Computed values

spinel hafnium(IV) nitride; DFT-r2SCAN; nearest neighbours (Hf–N): 2.08 Å
CaCu2F8 (No. 97); DFT-r2SCAN; highest polar longitudinal frequency: 709 cm-1
MgGeSb2 (No. 122), V_Ge, optimal growth conditions for forming the defect; r2SCAN+rVV10 with HSE06 band edges (remark: further charges may be stable); formation energy with Fermi level at valence band top (charge +1): 2.14 eV; formation energy with Fermi level at valence band top (charge 0): 1.31 eV; formation energy with Fermi level at valence band top (charge -1): 2.26 eV; formation energy with Fermi level at valence band top (charge -2): 2.61 eV; formation energy with Fermi level at valence band top (charge -3): 3.75 eV; formation energy with Fermi level at valence band top (charge -4): 4.97 eV
AcNb4O6 (P4/mmm); DFT-r2SCAN; bulk modulus: 218 GPa
a-Ga0.6Ta0.4O1.16N0.5/GaN stack; r2SCAN with hybrid band edges (remark: a learned potential made the glass; this method failed a lab check: barrier for electrons); electron barrier: 1.044 eV
SrNbO2N (strontium niobium oxynitride) (No. 46); DFT-r2SCAN; refractive indices for light polarised (along a): 3.404; refractive indices for light polarised (along b): 2.720; refractive indices for light polarised (along c): 2.368
monoclinic hafnium oxide, Nb_Hf–Si_Hf; DFT-HSE06; transition level above valence band (-1/-2): 4.88 eV; transition level below conduction band (-1/-2): 0.81 eV; transition level above valence band (-2/-3): 5.23 eV; transition level below conduction band (-2/-3): 0.46 eV
P-4m2 InGaAs2(100) [zincblende (110)] on Pm-3m CsBr(110); r2SCAN+rVV10; work of separation: 0.38 J/m²; shortest distance across: 3.19 Å; interface dipole: 1.83 eV
Y2Mo4O15 (No. 14), V_O, 4e Wyckoff site, (x, y, z) = (0.28, 0.65, 0.08); DD-RSH-CAM (remark: further charges may be stable); transition level above valence band (+2/+1): 4.29 eV; transition level below conduction band (+2/+1): 2.33 eV
ScHfRhCu (No. 216); DFT-r2SCAN; interband ε2 (0.5 eV): 91; interband ε2 (0.75 eV): 52; interband ε2 (1 eV): 26; interband ε2 (1.25 eV): 12; interband ε2 (1.5 eV): 8.4; interband ε2 (2 eV): 8.3
CaYAgTe2Se (No. 63); r2SCAN+rVV10; field gradient Vzz (Y): 1.91 ×10²¹ V/m²; field gradient's asymmetry (Y): 0.85; field gradient Vzz (Te): 14.1 ×10²¹ V/m²; field gradient's asymmetry (Te): 0.02; field gradient Vzz (Se): -8.39 ×10²¹ V/m²; field gradient's asymmetry (Se): 0.52
Ca3Al2Te6 (R3); DD-RSH-CAM; theoretical smallest direct gap: 1.771 eV
ordered Ga0.75Al0.25N (No. 6); DFT-r2SCAN (remark: signs depend on the cell's orientation); piezoelectric stress coefficient (e31): 0.00 C/m²; piezoelectric stress coefficient (e32): 0.02 C/m²; piezoelectric stress coefficient (e33): -0.03 C/m²; piezoelectric stress coefficient (e35): -0.30 C/m²
Ce2NSBr2 (No. 26); DFT-HSE06; sizes of the largest moments within atomic spheres (Ce): 0.95 μB
DyTiO3Cl (No. 12), conduction electrons; DFT-HSE06 (remark: The electrons are so heavy that they may hop rather than move in bands, which the calculation assumes); highest power factor over relaxation time (300 K): 8.2 ×10¹⁰ W/(m K² s); highest power factor over relaxation time (600 K): 13 ×10¹⁰ W/(m K² s); highest power factor over relaxation time (900 K): 16 ×10¹⁰ W/(m K² s)
BaSbO2Cl (No. 63), Te_Sb; r2SCAN with HSE06 band edges (remark: further charges may be stable); transition level above valence band (-1/-3): 3.24 eV; transition level below conduction band (-1/-3): 0.74 eV
beta-magnesium silicide; DFT-r2SCAN; depth of absorption at 30.4 nm by TDDFT: 862.9 nm; depth of absorption at 58.4 nm by TDDFT: 146.2 nm; reflectance at 30.4 nm by TDDFT: 0.02 %; reflectance at 58.4 nm by TDDFT: 1.3 %
La3Ni3Ir (No. 63); DFT-r2SCAN; unscreened plasma energy of free electrons: 2.40 eV; least unscreened plasma energy over polarisations: 2.11 eV; lowest plasmon: 10.75 eV; sunlight absorbed by an opaque piece: 42 %; daylight through a 10 nm film: 19 %; width of hyperbolic range: 0.00 eV
glassy Ni53Ir29Si5N13 (at.%); DFT-r2SCAN (remark: a learned potential made the glass); density: 12.7 g/cm³
LaYCo2Ga2 (No. 164); r2SCAN+SOC; orbital moments (spins along a, Co): 0.089 μB
MgPd5P4 (No. 140); r2SCAN+rVV10; density: 7.34 g/cm³; energy above competing phases: 49 meV/atom; cohesive energy: 4.35 eV/atom; states at Fermi level: 0.25 per eV per atom
ZrSiO4 (zirconium silicate) (No. 141), F_O–V_O; DFT-HSE06; transition level above valence band (+3/+1): 3.32 eV; transition level below conduction band (+3/+1): 3.14 eV; transition level above valence band (+1/-1): 5.44 eV; transition level below conduction band (+1/-1): 1.01 eV; transition level above valence band (-1/-2): 5.75 eV; transition level below conduction band (-1/-2): 0.70 eV
n-decane (C10H22); r2SCAN+rVV10; electrons per atom (filled shells, C 2p): 3.3; band centre from the valence band top (filled shells, C 2p): -2.83 eV; electrons per atom (filled shells, H 1s): 0.8; band centre from the valence band top (filled shells, H 1s): -3.26 eV
Rb3PO4 (rubidium phosphate) (No. 62); DFT-r2SCAN; strongest infrared line: 998 cm-1; strongest infrared line's intensity: 798 km/mol; total infrared intensity: 3292 km/mol; highest polar longitudinal frequency: 1053 cm-1
BaSrMgTeO6 (No. 216); DFT-r2SCAN; distance to the next valence band: 0.00 eV
Mg3Pt2Ag (No. 65); DFT-r2SCAN; states at the Fermi level per eV per atom of its element (Pt 5d): 0.17; states at the Fermi level per eV per atom of its element (Ag 4d): 0.028
YGaF6 (No. 148); DFT-PBEsol (remark: doubtful); hole mass (harmonic mean over directions): 4.828 m_e
La3Y5O12 (P1); DFT-r2SCAN; elastic constant (C24): 0.7 GPa; elastic constant (C25): 0.8 GPa; elastic constant (C26): -7.7 GPa; elastic constant (C34): 1.8 GPa; elastic constant (C35): 1.0 GPa; elastic constant (C36): 7.5 GPa
CaMoAsO6 (No. 149); vdW-DF2; density of states within about 0.2 eV of the Fermi level: 0.437 states/eV per atom; largest spin moment on one atom: 0.000 μB
Mg5SeS3Te (No. 8); DFT-HSE06; energy of formation: -1.4 eV/atom
TmPt2Si2 (No. 139); DFT-r2SCAN; width of hyperbolic range: 0.00 eV; mean interband ε2 from 800 to 2500 nm: 29
Ba2Cu2O3 (No. 12); DFT-r2SCAN; mean on site force constant (Ba): 96 N/m; mean on site force constant (Cu): 208 N/m; mean on site force constant (O): 167 N/m